First-principles data

Formula, Space group, System, Method, Remark, Result
orthorhombic Sr3In4, "Immm, #71", -, r²SCAN, -, E above hull 33 meV/atom; energy of cohesion 2.70 eV atom⁻¹; DOS at EF 0.42 per eV per atom; γ_bare 6.93 mJ/(mol K²); volumetric mass density 5.12 g/cm3
Ti6Ge5, Ibam, -, "r2SCAN, quasi-harmonic to first order, at constant pressure, with the electrons' part, if any", -, "CP (r²SCAN, T = 300 K) 261 J/(mol K)"
cubic La2NiGa6, "Fm-3m, #225", "(111)-oriented surface, 10.2 Å film", PBEsol+DMFT, -, electronic specific-heat coefficient γ 11.817 mJ/(mol K²)
amorphous B22Fe71Zr7, -, -, r²SCAN, a learned potential made the glass, vibrational entropy (300 K) 2.97 k_B per atom; zero-point energy 49.6 meV/atom